Calculated properties

RPA@r2SCAN predicts that Tl2LiAlH6 in Fm-3m, cubic has an E_f of 0.0 eV atom⁻¹.
PET-OMat-S (machine-learned potential) gives Sc4GaAs5 in Imm2 a G_VRH of 9.25 GPa, a VRH-averaged elastic modulus E of 26.27 GPa, a ν_VRH of 0.420, a polycrystalline P-wave velocity of 4.230 km s⁻¹, a transverse wave speed c_T in a polycrystalline solid of 1.574 km s⁻¹ and a Debye temperature from elastic constants of 175.7 K.
r2SCAN+rVV10 predicts that arsenic(III) oxide in C2, monoclinic has a m_h* (∥ b) of 0.85 m0, an effective hole mass m_h parallel to [10−1] of 1.1 m0 and a hole effective mass m_h* at 21° from the (001) normal of 4.9 m0.
DFT (r2SCAN) gives Ti6Ir2N in C2/m, monoclinic a lightness (L*) of 75, an a* (CIELAB colour) of 2, a b* (CIELAB color) of 5 and a C* value in CIELAB color space of 6.
r2SCAN with HSE06 band edges gives a vacant O site (VO) in calcium metagermanate in I4_1/a, tetragonal (site 16f at 0.07 0.33 0.03, in the growth that favours it most) (remark: further charges may be stable) a formation energy for E_F in the middle of the band gap of 0.60 eV.
DFT (r2SCAN) predicts that LaPd2Al5 in Immm, orthorhombic has an Al 3p electron count per atom (filled states) of 2.1 and a band center ε_3p − E_F of occupied Al states of -3.44 eV.
DFT (r2SCAN) gives a neutral vacant O site (VO) in dysprosia in Ia-3, cubic (remark: 4f moments left out) a vacancy-induced Δμ_tot of 0.00 μ_B.
r2SCAN+rVV10 predicts that La4SbP2Se in P2/m has a spectral width of the hyperbolic regime of 0.00 eV and an average interband dielectric loss factor ε″ over the 800–2500 nm band of 1.3.
DFT (r2SCAN) predicts that Y3InO in Pm-3m, cubic has a Raman scattering efficiency S of the strongest mode of 0 ×10⁻⁹ per cm per sr and a differential Raman cross section per unit volume summed over all lines of 0 ×10⁻⁹ per cm per sr.
PET-OMAD-S (machine-learned potential) gives ordered Mg0.5Cd0.5Se in Pmn2_1, orthorhombic a lowest Γ-point phonon frequency excluding acoustic modes (imaginary reported as negative) of 36.38 cm-1.
r2SCAN+rVV10 predicts that Ba2AlSiP in P2_1/m, monoclinic has an electric field gradient (EFG) V_zz at phosphorus nuclei of -3.52 ×10²¹ V/m² and an electric field gradient asymmetry η at the phosphorus nucleus of 0.30.
BLYP gives Si3CGe2 in I-4m2, tetragonal (-2.4% uniaxial strain along [110]) an average DOS within approximately ±0.2 eV of the Fermi level of 0.054 states/eV per atom, a strain-induced change in total energy of 4.382 meV/atom and an applied uniaxial stress (σ > 0 for tension) of -3.109 GPa.
r2SCAN+rVV10 predicts that the (11-20) surface of Pb4GeTeS4 in R3m has a specific surface energy of 0.6 J m-2.
DFT (r2SCAN) gives Zr3CuAu2Al3 in P-62m, hexagonal an imaginary dielectric function ε_2 (interband only) at 0.5 eV of 68, an imaginary dielectric function ε_2 (interband only) at 0.75 eV of 44, an imaginary dielectric function ε_2 (interband only) at 1 eV of 39, an imaginary dielectric function ε_2 (interband only) at 1.25 eV of 37, an imaginary dielectric function ε_2 (interband only) at 1.5 eV of 28 and an imaginary dielectric function ε_2 (interband only) at 2 eV of 26.
DFT (r2SCAN) gives K2Zn2Be2Si3O11 in Imma, orthorhombic (at 600 K) a lattice thermal conductivity along the a axis of 2.0 W/(m·K), a κ_L,b of 1.8 W/(m·K) and a LTC along the c-axis of 1.3 W/(m·K).
DFT (PBEsol) predicts that WPt2 in Immm, orthorhombic (-2.25% uniaxial strain along [100]) has a lowest Γ-point phonon frequency excluding acoustic modes (imaginary reported as negative) of 111.4 cm-1.
DFT (r2SCAN) predicts that HfMo2Mn9 in Cm, monoclinic has a maximum ρλ over the transport axes of 40.8 ×10⁻¹⁶ Ω m² and a spin polarisation of the current of -13 %.
DFT (r2SCAN) gives cubic perovskite potassium magnesium hydride a Raman scattering efficiency S of the strongest mode of 0 ×10⁻⁹ per cm per sr, a differential Raman cross section per unit volume summed over all lines of 0 ×10⁻⁹ per cm per sr and a Tr(ε_∞)/3 of 3.29.
DFT (r2SCAN) predicts that Zr3Co2Pd in P4/mmm, tetragonal has a size of the Pd NMR quadrupolar coupling C_Q of 52.7 MHz and a highest nuclear quadrupole resonance frequency of palladium of 15.8 MHz.
DFT (r2SCAN) gives Cs3Y2(NH2)9 in R-3c, rhombohedral an electron density-of-states effective mass of 0.44 m0, an effective density of states in the conduction band at 300 K of 7.3e+18 per cm³, an E_CB2 − E_CB1 of 1.21 eV, a m_h* of 5.4 m0, a valence-band density-of-states effective mass of 3.4 m0 and an effective valence band density of states (300 K) of 1.6e+20 per cm³.
DFT (r2SCAN) predicts that ZnRuO4 in P2/c has an avg. spin mag. moment per Ru (own + induced) of 1.64 μ_B.
r2SCAN+rVV10 predicts that In2AlAsP2 in C2, monoclinic has a ρ of 4.46 g/cc, an energy above the convex hull of competing phases of 34 meV/atom and an E_coh per atom of 3.65 eV atom⁻¹.
MACE-MPA-0 (machine-learned potential) gives VRu2 in Immm, orthorhombic (on the lattice of VNi2) a lowest Γ-point phonon frequency excluding acoustic modes (imaginary reported as negative) of 152.9 cm-1.
r2SCAN+rVV10 gives Ba4HfS6 in R-3c (at 300 K) a phonon frequency below which 50% of the heat is carried for a grain size of 100 nm of 45 cm-1 and a phonon frequency below which 90% of the heat is carried for a grain size of 100 nm of 110 cm-1.
the Boltzmann equation for a metal (r2SCAN, scaled by Ziman's formula, with PBEsol's spin-orbit correction) predicts that Pd4Au5 in I4/mmm, tetragonal has a Ziman resistivity ρ_e-ph at T = 77 K (r²SCAN plus SOC correction, if any) of 0.51 micro-ohm cm.
DFT (r2SCAN) gives ordered Sc0.125Al0.875N in Cm, monoclinic (remark: signs depend on the cell's orientation) a d31 coefficient of -0.1 pC/N, a d32 coefficient of 0.4 pC/N, a d33 coefficient of -0.3 pC/N and a d35 coefficient of -2.7 pC/N.
r2SCAN+rVV10 gives La4AsS3 in I4/mmm, tetragonal an unscreened Drude ħω_p of 4.95 eV, a lowest principal unscreened plasma frequency of 4.81 eV, an energy of the lowest plasmon mode of 1.88 eV, a width of the transparency window above the plasmon of 0.00 eV, a solar absorptivity of the opaque material of 48 % and a light transmittance τ_v of a 10 nm layer of 76 %.
r2SCAN+rVV10 gives R-3c IrF3(10-14) on P3121 GeO2(10-11) a minimum interfacial distance of 1.88 angstrom.
DFT (r2SCAN) gives Ga2O(PO4) in P-1 (at 600 K) a lattice thermal conductivity κ_L of 1.8 W/(m·K), a k_L (no isotope scattering) of 1.8 W/(m·K), a κ_lat (grain size 100 nm) of 1.7 W/(m·K), a phonon thermal diffusivity of 0.54 mm²/s, a heat capacity at constant volume (C_v) of 3.42 MJ/(m³ K) and a heat-capacity-weighted phonon–phonon linewidth in per cent of frequency of 7.4.
DFT (r2SCAN) gives SrZn13 in Fm-3c, cubic a shear modulus G of 57.7 GPa, an elastic modulus (E) of 141 GPa, a Poisson's ratio of 0.22, a ρ of 7.04 g/cc, a hydrostatic bulk modulus of 85.1 GPa and an elastic anisotropy (universal index) of 0.14.
PET-MAD-S 1.6 (machine-learned potential) predicts that GaAl4BN6 in Cm, monoclinic has a cell volume per atom of 10 Å³/atom.
r2SCAN+rVV10 predicts that vanadium nitride (100) on barium orthostannate (001) (remark: this method failed a lab check: work of separation) has a work of separation per unit area of 0.834 J m-2.